DFT results

| formula | symmetry | functional | result |
|---|---|---|---|
| rutile (O$_{2}$Ti) | - | r²SCAN+rVV10 | unit cell volume (Z = 2) 62.02 Å³ |
| CeMg2Si2-type As$_{2}$BaPd$_{2}$ | - | DFT (PBEsol) | unit cell volume 105.8 Å³; number of atoms in the cell 5; volume per atom 21.17 Å³ |
| GeSi$_{2}$Ti$_{3}$Zn$_{6}$ | C2/m | r²SCAN+D3(BJ)-ATM | unit cell volume (Z = 2) 337.4 Å³ |
| IrTi | Cmmm | optB86b-vdW | unit cell volume (Z = 4) 118.6 Å³; volume per atom 14.82 Å³ |